{"formula": "Na3B3O7H2", "sg": "Pnma", "xc": "r²SCAN", "formation energy [eV/atom]": -2.18}
{"formula": "K5InMo4O16", "sg": "C2/c", "xc": "r²SCAN", "formation energy [eV/atom]": -2.23}
{"formula": "SrMnOS", "sg": "Pnma", "xc": "r²SCAN", "formation energy [eV/atom]": -2.18}
{"formula": "FeCo2PdNi4", "sg": "P-4m2", "xc": "LDA", "remark": "doubtful: it includes the strain energy of another functional's geometry", "formation energy [eV/atom]": 0.02}
{"formula": "Zn6RhY2", "sg": "P-3m1", "xc": "r²SCAN", "formation energy [eV/atom]": -0.44}
{"formula": "SbAgSe2", "sg": "R-3m", "xc": "rVV10", "formation energy [eV/atom]": -0.18, "measured": "SbAgSe2 (Fm-3m): formation enthalpy = -91 kJ/mol (298 K, EMF)"}
{"formula": "AuSbS3", "sg": "C2/m", "xc": "r2SCAN+rVV10", "formation energy [eV/atom]": -0.11}
{"formula": "HfSc2N2", "sg": "Immm", "xc": "r²SCAN", "formation energy [eV/atom]": -1.67}
{"formula": "In2AsSb", "sg": "Pmm2", "xc": "PBEsol", "formation energy [eV/atom]": -0.12}
{"formula": "Cu2BaO2", "sg": "I41/amd", "xc": "rSCAN", "remark": "doubtful: it includes the strain energy of another functional's geometry", "formation energy [eV/atom]": -1.52}
{"formula": "GaInLi2Se4", "sg": "I-42m", "xc": "PET-OMAD-S (machine-learned potential)", "formation energy [eV/atom]": -0.74}
{"formula": "IrScBa2O6", "sg": "Fm-3m", "xc": "r²SCAN", "formation energy [eV/atom]": -2.65}
{"formula": "GaAsS3", "sg": "Cmc21", "xc": "rev-vdW-DF2", "formation energy [eV/atom]": -0.39}
{"formula": "TlRb3S3", "sg": "C2/m", "xc": "r2SCAN+rVV10", "formation energy [eV/atom]": -1.06}
{"formula": "Cd2Pb2Sb3P", "sg": "C2", "xc": "HSE06", "remark": "doubtful: it includes the strain energy of another functional's geometry", "formation energy [eV/atom]": 0.03}
{"formula": "Ni5CoPt4", "sg": "P4/mmm", "xc": "LDA", "formation energy [eV/atom]": -0.04}
{"formula": "CuNiRu", "sg": "P4mm", "xc": "HSE06", "remark": "doubtful: it relaxed to a cell whose proportions differ from the given one's by over 8%", "formation energy [eV/atom]": 0.18}
{"formula": "Cu9ScY2", "sg": "R-3m", "xc": "r²SCAN", "formation energy [eV/atom]": -0.16}
{"formula": "Al2Ba3N4", "sg": "Pnma", "xc": "r²SCAN", "formation energy [eV/atom]": -1.12}
{"formula": "Cu2Ni4La3", "sg": "C2/m", "xc": "r²SCAN", "formation energy [eV/atom]": -0.23}
{"formula": "Ni4PtSc5", "sg": "P4/mmm", "xc": "WC", "remark": "doubtful: it includes the strain energy of another functional's geometry", "formation energy [eV/atom]": -0.65}
{"formula": "AgInSnS4", "sg": "Imma", "xc": "r2SCAN+rVV10", "formation energy [eV/atom]": -0.57}
{"formula": "C16H36Ag2N8O8", "sg": "P-1", "xc": "r2SCAN+rVV10", "formation energy [eV/atom]": -0.34}
{"formula": "Sn2Co2LaB", "sg": "P4/mmm", "xc": "HSE06", "formation energy [eV/atom]": -0.26}